{"compound": "spinel FeS4Sc2", "method": "r²SCAN", "magnetic moment [μB/formula unit]": 0.00}
{"compound": "As3Zr5", "space_group": "P63/mcm, No. 193", "method": "r²SCAN", "magnetic moment [μB/formula unit]": 1.01}